Computed values

## tau-boride Co21U2B6
r²SCAN results
C11: 352 GPa
C12: 177 GPa
C44: 87.9 GPa

## PdBF5 in C2/c
r2SCAN+rVV10 results
C46: -7.9 GPa

## Ga2Si2O7 in P21/c
r²SCAN results
C44: 76.0 GPa
C55: 75.8 GPa
C66: 84.3 GPa
C15: 34.4 GPa
C25: 22.3 GPa
C35: 26.2 GPa

## Cs2RbFeC6N6 in P21/c
r²SCAN results
C44: 5.1 GPa
C55: 3.8 GPa
C66: 6.4 GPa
C15: 0.0 GPa
C25: -0.2 GPa
C35: 1.9 GPa

## UCoB4 in Pbam
r²SCAN results
C44: 164 GPa
C55: 164 GPa
C66: 236 GPa

## Sr3Al5 in P63/mmc
r²SCAN results
C11: 90.6 GPa
C12: 17.4 GPa
C13: 22.2 GPa
C33: 79.4 GPa
C44: 25.5 GPa

## SnBi2Se4 in Cmcm
r2SCAN+rVV10 results
C11: 91.0 GPa
C12: 31.0 GPa
C13: 24.3 GPa
C22: 60.6 GPa
C23: 32.3 GPa
C33: 66.8 GPa

## C3H15Cl3MnNO3P in P21
r2SCAN+rVV10 results
C11: 35.9 GPa
C12: 11.2 GPa
C13: 14.3 GPa
C22: 35.8 GPa
C23: 14.0 GPa
C33: 37.6 GPa

## LiC2HO4·H2O in P1
r²SCAN results
C45: -5.3 GPa
C46: -2.5 GPa
C56: 1.3 GPa

## Cs4GeP4S12 in C2/c
r2SCAN+rVV10 results
C44: 5.1 GPa
C55: 6.6 GPa
C66: 6.7 GPa
C15: 0.0 GPa
C25: 0.1 GPa
C35: 1.8 GPa

## SrAuScSe3 in P21/m
r²SCAN results
C11: 63.4 GPa
C12: 28.1 GPa
C13: 50.4 GPa
C22: 110 GPa
C23: 39.7 GPa
C33: 71.9 GPa

## ThFe2SiC in Cmcm
r²SCAN results
C44: 72.7 GPa
C55: 120 GPa
C66: 90.4 GPa

## Ni9YSi3 in C2/m
r²SCAN results
C11: 328 GPa
C12: 119 GPa
C13: 127 GPa
C22: 314 GPa
C23: 147 GPa
C33: 337 GPa

## Zr4MnZn3 in P4/mmm
r²SCAN results
C11: 130 GPa
C12: 96.2 GPa
C13: 84.6 GPa
C33: 122 GPa
C44: 67.3 GPa
C66: 69.7 GPa

## Zr2P in Pnma
r²SCAN results
C44: 96.2 GPa
C55: 48.2 GPa
C66: 97.9 GPa

## IrRuSc2 in Fm-3m
r²SCAN results
C11: 293 GPa
C12: 105 GPa
C44: 70.1 GPa